DFT results

C3H5ClN4O4 [P21/c]; r2SCAN + SOC; valence spin splitting: 0.00 meV; valence spin splitting coefficient α: 0.00 eV Å; conduction spin splitting: 0.00 meV; conduction spin splitting coefficient α: 0.00 eV Å